Calculated properties

Task: estimate the r2SCAN result for Sn6Mn6Ho (No. 191).
Answer: Mn spin moment magnitude (with SOC, without 4f moments) 3.59 μB

Task: estimate the r²SCAN+rVV10 result for PuPmNa2Te4 (No. 10).
Answer: Pu spin moment magnitude (with SOC, without 4f moments) 4.79 μB